Calculated properties

[r2SCAN meta-GGA] AgPdC2O6 (P-1, No. 2): C11 = 196 GPa, C12 = 76.5 GPa, C13 = 70.2 GPa, C22 = 142 GPa, C23 = 65.2 GPa, C33 = 78.5 GPa
[B3LYP] ScSI (Pmmn, No. 59) (remark: it relaxed far from the starting structure): theoretical band gap Eg = 3.29 eV
[r2SCAN+rVV10] RhF5 (C2/c): shear modulus G = 17.7 GPa, E-modulus = 43.5 GPa, Poisson's ratio = 0.23, D_calc = 4.43 g/cm3, bulk modulus = 22.8 GPa, A^U = 2.1 [observed: RhF5 (P21/c): density 3.95 g/cm³]
[r2SCAN meta-GGA] TlFe13Pr6 (I4/mcm, No. 140): formation enthalpy = -0.03 eV per atom
[r2SCAN meta-GGA] Ga3Ir4TiLa2 (P-4m2, No. 115): La 5d orbital occupancy per atom = 2.0, mean energy of the filled lanthanum 5d states measured from the Fermi level = -2.86 eV, La 4f orbital occupancy per atom = 0.2, mean energy of the filled lanthanum 4f states measured from the Fermi level = -2.04 eV, Ti 3d orbital occupancy per atom = 2.7, mean energy of the filled titanium 3d states measured from the Fermi level = -2.31 eV
[r2SCAN meta-GGA] VRh3S4 (P-43m, No. 215), 600 K (remark: metallic, and in good metals electrons carry most of the heat; the lattice part leaves out scattering by electrons, so may be too high): lattice component of thermal conductivity (κl) = 1.2 W/(m·K), lattice thermal conductivity κ_pure of isotopically pure material = 1.2 W/(m·K), κL at 100 nm grain size = 0.98 W/(m·K), lattice thermal diffusivity αL = 0.59 mm²/s, constant-volume heat capacity = 1.97 MJ/(m³ K), heat-capacity-weighted mean anharmonic linewidth relative to frequency (%) = 5.9
[r2SCAN + SOC] Ru5FeV4 (P4/mmm, No. 123): magnetic anisotropy constant K = -0.79 MJ/m³, magnetocrystalline anisotropy (MCA) = -0.13 meV per magnetic atom, magnetic polarization J (spin only) = 0.19 T
[r2SCAN+rVV10] C14H16O3S (P-1, No. 2): C 2p orbital occupancy per atom = 2.8, centroid of the occupied C 2p PDOS (E_VBM = 0) = -5.05 eV, H 1s orbital occupancy per atom = 0.7, centroid of the occupied H 1s PDOS (E_VBM = 0) = -5.51 eV, O 2p orbital occupancy per atom = 4.5, centroid of the occupied O 2p PDOS (E_VBM = 0) = -5.18 eV